Simulation summary

HSE06 predicts that Nb5C2N3 in P-6m2 has a density of states within about 0.2 eV of the Fermi energy of 0.320 states/eV per atom.
r²SCAN gives the (100) surface of GeSiC in I-4m2 (10.0 Å film) a density of states within about 0.2 eV of the Fermi energy of 0.169 states/eV per atom.
PBEsol gives CaAg3Zn2 in Cmmm, #65 a density of states within about 0.2 eV of the Fermi energy of 0.440 states/eV per atom, a shear modulus (VRH average) of 32.10 GPa, an E_VRH of 85.09 GPa, a directionally averaged bare plasma frequency of 6.989 eV, a product of resistivity and electron mean free path, averaged over directions of 9.527 10⁻¹⁶ Ω m² and a Poisson's ratio (Voigt–Reuss–Hill average) of 0.325.
optB88-vdW gives YFeIrSi2 in I-4m2, #119 a density of states within about 0.2 eV of the Fermi energy of 0.441 states/eV per atom.
PBEsol gives PdNiSi in P4/nmm, #129 (on the lattice of PdNiGe) a density of states within about 0.2 eV of the Fermi energy of 0.155 states/eV per atom, a directionally averaged bare plasma frequency of 3.401 eV, an ωp (basal plane) of 3.488 eV, a c-axis unscreened plasma energy of 3.220 eV, a product of resistivity and electron mean free path, averaged over directions of 27.39 10⁻¹⁶ Ω m² and an ab-plane ρ × λ of 25.50 10⁻¹⁶ Ω m².
PBEsol predicts that Nb2AuC in R-3m (+1% biaxial strain in the (10-10) plane) has a density of states within about 0.2 eV of the Fermi energy of 0.488 states/eV per atom, an average vF of 4.854 10⁵ m/s, an E_strain of 3.183 meV per atom and an average in-plane stress (σxx + σyy)/2 (tensile > 0) of 3.561 GPa.
LDA predicts that CaAuB in P-6m2, #187 has a density of states within about 0.2 eV of the Fermi energy of 0.616 states/eV per atom.
r²SCAN predicts that MnAlSi in I4/mmm (on the lattice of MnGaSi) has a density of states within about 0.2 eV of the Fermi energy of 0.501 states/eV per atom.
BLYP gives Ir3Cu2 in R-3m, #166 a density of states within about 0.2 eV of the Fermi energy of 0.930 states/eV per atom.
HSE06 gives Ag3BiO4 in P-43m, #215 a density of states within about 0.2 eV of the Fermi energy of 0.260 states/eV per atom.
WC predicts that AgCu in R-3m, #166 has a density of states within about 0.2 eV of the Fermi energy of 0.289 states/eV per atom and an average vF of 12.12 10⁵ m/s.
HSE06 gives NbAuAl2 in P4/mmm, #123 a density of states within about 0.2 eV of the Fermi energy of 0.278 states/eV per atom, an average vF of 6.070 10⁵ m/s, a shear modulus (VRH average) of 46.15 GPa, an E_VRH of 125.4 GPa, a c11 of 261.2 GPa and a c12 of 74.46 GPa.
HSE06 predicts that TaAgCu4 in F-43m, #216 has a density of states within about 0.2 eV of the Fermi energy of 0.198 states/eV per atom, a shear modulus (VRH average) of 75.89 GPa, an E_VRH of 196.4 GPa, a c11 of 244.8 GPa, a c12 of 115.7 GPa and a c44 of 84.58 GPa.
SCAN gives NiSn in P6_3/mmc, #194 a density of states within about 0.2 eV of the Fermi energy of 0.481 states/eV per atom and an average vF of 7.505 10⁵ m/s.
r²SCAN predicts that ordered Mo0.25W0.75 in Immm, #71 (+1% biaxial strain in the (010) plane) has a density of states within about 0.2 eV of the Fermi energy of 0.439 states/eV per atom, an average vF of 7.528 10⁵ m/s, an E_strain of 5.312 meV per atom and an average in-plane stress (σxx + σyy)/2 (tensile > 0) of 5.191 GPa.
TM gives HfNbSnS6 in Cm, #8 a density of states within about 0.2 eV of the Fermi energy of 0.299 states/eV per atom.
r²SCAN predicts that In2AlNSb2 in P3m1, #156 has a density of states within about 0.2 eV of the Fermi energy of 0.160 states/eV per atom.
HSE06 predicts that Y2Pd3ZnSi4 in P-4m2, #115 (-2% biaxial strain in the (001) plane) has a density of states within about 0.2 eV of the Fermi energy of 0.247 states/eV per atom and an average in-plane stress (σxx + σyy)/2 (tensile > 0) of -1.065 GPa.
r²SCAN predicts that LaCd2SnGe in I4mm (on the lattice of LaAg2SnGe) has a density of states within about 0.2 eV of the Fermi energy of 0.399 states/eV per atom, a directionally averaged bare plasma frequency of 5.116 eV, an ωp (basal plane) of 3.991 eV, a c-axis unscreened plasma energy of 6.831 eV, a product of resistivity and electron mean free path, averaged over directions of 14.89 10⁻¹⁶ Ω m² and an ab-plane ρ × λ of 23.75 10⁻¹⁶ Ω m².
PBEsol gives TaSi in I4_1/amd, #141 a density of states within about 0.2 eV of the Fermi energy of 0.694 states/eV per atom, an average vF of 4.756 10⁵ m/s, a directionally averaged bare plasma frequency of 6.144 eV, an ωp (basal plane) of 6.227 eV, a c-axis unscreened plasma energy of 5.977 eV and a product of resistivity and electron mean free path, averaged over directions of 8.071 10⁻¹⁶ Ω m².
PBEsol predicts that La4Sc in I4/m, #87 has a density of states within about 0.2 eV of the Fermi energy of 1.573 states/eV per atom, a shear modulus (VRH average) of 19.39 GPa, an E_VRH of 48.25 GPa, a c11 of 52.24 GPa, a c12 of 19.96 GPa and a c13 of 22.50 GPa.
HSE06 gives the (010) surface of La3Rh2In3 in C2/m (7.2 Å film) a density of states within about 0.2 eV of the Fermi energy of 0.582 states/eV per atom.
LDA gives Zr2Ag in I4/mmm, #139 a density of states within about 0.2 eV of the Fermi energy of 0.684 states/eV per atom and an average vF of 3.919 10⁵ m/s.
r²SCAN+rVV10+SOC predicts that the (010) surface of ZrTa2C3 in C2/c (4.8 Å film) has a density of states within about 0.2 eV of the Fermi energy of 0.496 states/eV per atom.